Simulation summary

According to PET-OMAD-S (machine-learned potential), SrCd2Sb2 (space group P-3m1) has a unit cell volume (5 atoms) of 147.8 Å³ and a volume per atom of 29.55 Å³.
According to PBEsol, cobalt nickel gallium germanide (CoNi2Ga2Ge) (space group Amm2) has a unit cell volume (12 atoms) of 163.6 Å³ and a volume per atom of 13.63 Å³.
At the r²SCAN+U level, lithium chromium technetium oxide (LiCrTcO4) (space group Cmc21) shows a unit cell volume (Z = 8) of 563.9 Å³.
At the r2SCAN level, Mg2Zr (space group P-3m1) shows a unit cell volume of 138.0 Å³, a number of formula units Z of 2 and a volume per atom of 23.00 Å³.
At the r²SCAN+rVV10 level, Sb5Te4 (space group P-3m1) shows a unit cell volume (Z = 1) of 284.4 Å³ and a volume per atom of 31.60 Å³.
According to r2SCAN, the Ti-Pt-Ag-Al compound Ti2PtAgAl2 (space group P-6m2) has a unit cell volume (Z = 1) of 95.70 Å³.
At the r²SCAN+rVV10 level, magnesium indium bromide (MgInBr3) (space group Cmcm) shows a unit cell volume of 561.6 Å³, a number of formula units Z of 4 and a volume per atom of 28.08 Å³.
According to PET-MAD-S 1.6 (machine-learned potential), SrAg2GeS3Se (space group P21) has a unit cell volume of 374.6 Å³, a number of atoms in the cell of 16 and a volume per atom of 23.41 Å³.
According to r2SCAN, K3O4F (space group I4/mmm) has a unit cell volume of 275.5 Å³, a number of atoms in the cell of 16 and a volume per atom of 17.22 Å³.
At the PBEsol level, the Pt-Ag compound Pt3Ag (space group Cmmm) shows a unit cell volume (Z = 2) of 122.3 Å³ and a volume per atom of 15.28 Å³.
According to r2SCAN, rock-salt HfN (space group Fm-3m) has a unit cell volume of 92.67 Å³ and a number of atoms in the cell of 8.
At the GFN1-xTB (tight binding) level, Al3P2As (space group Cc) shows a unit cell volume of 514.0 Å³ and a number of atoms in the cell of 24.